Simulation summary

Crystal  Symmetry  Theory  Net magnetic moment [μB/formula unit]
Pb4EuSb3O13  Cm  r²SCAN  6.00
YCu2GeSi  I4mm  r²SCAN  0.00
MnSnO4  P2/c  r²SCAN+U+rVV10  0.00
La4Cu2O4Se3  I4/mmm  r²SCAN+rVV10  0.00